First-principles data

trigonal BiAlTeO6 (#163) was studied in r2SCAN, where its cell volume (18 atoms) equals 224.1 Å³.
Ti15CrAl16 (P4/mmm) was studied in r2SCAN, where its cell volume equals 513.6 Å³ and its number of atoms in the cell equals 32.
cubic Ti6Al2O (#225) was studied in r2SCAN, where its cell volume equals 539.6 Å³ and its number of formula units Z equals 4.
tetragonal cobalt digermanide (#140) was studied in PBEsol, where its cell volume (12 atoms) equals 162.5 Å³.